Task: estimate the vdW-DF3-opt1 result for ZrIr₂Zn (P4/mmm) (-1.5% (110) biaxial strain).
Answer: density of states within about 0.2 eV of the Fermi level 0.219 states/eV per atom, mean Fermi velocity 5.717 10⁵ m/s, energy relative to the unstrained cell 9.381 meV/atom and mean in-plane stress, positive in tension -6.426 GPa

Task: estimate the DFT (PBEsol) result for Ga₂Al₂N₃P (R3m) ((0001) biaxial strain, ε∥ = +1%, ε⊥ = 0).
Answer: density of states within about 0.2 eV of the Fermi level 0.104 states/eV per atom, energy relative to the unstrained cell 2.187 meV/atom and mean in-plane stress, positive in tension 2.907 GPa

Q: What does r2SCAN meta-GGA give for the (100) surface of Co2PtNi3Al6 (P2/m) (12.2 Å film)?
A: The density of states within about 0.2 eV of the Fermi level is 0.383 states/eV per atom, the spin polarisation near the Fermi level is -9.15 % and the largest spin moment on one atom is 1.314 μB.

Q: What does DFT (PBEsol) give for Cu₃UO₄ (I4/mmm) (remark: doubtful)?
A: The density of states within about 0.2 eV of the Fermi level is 0.373 states/eV per atom and the spin polarisation near the Fermi level is 82.96 %.

Q: What does HSE06 hybrid DFT give for NiCu₄Sn (F-43m) (at the lattice parameters of AuCu₄Sn)?
A: The density of states within about 0.2 eV of the Fermi level is 0.483 states/eV per atom.

Q: What does r2SCAN meta-GGA give for Sc₅Co₄In (P4/mmm)?
A: The density of states within about 0.2 eV of the Fermi level is 0.338 states/eV per atom, the spin polarisation near the Fermi level is 17.54 %, the shear modulus (Hill average) is 59.73 GPa, the Young's modulus (Hill average) is 147.3 GPa, the elastic constant C11 is 184.0 GPa and the elastic constant C12 is 36.03 GPa.

Q: What does r2SCAN+rVV10 give for ScHfZnCd (P4mm)?
A: The density of states within about 0.2 eV of the Fermi level is 0.706 states/eV per atom and the mean Fermi velocity is 2.875 10⁵ m/s.

Task: estimate the vdW-DF3-opt2 result for La₂Pd₄P₃ (I-4m2).
Answer: density of states within about 0.2 eV of the Fermi level 0.219 states/eV per atom